At the r2SCAN+rVV10 level, orthorhombic Sr3CaRh intermetallic (C222_1, no. 20) shows an energy above the convex hull of 31 meV atom⁻¹, a cohesive energy of the solid of 2.93 eV per atom, an electronic DOS g(EF) of 0.64 per eV per atom, an unenhanced Sommerfeld coefficient γ of 7.55 mJ/(mol K²) and a D_calc of 3.26 g/cm3.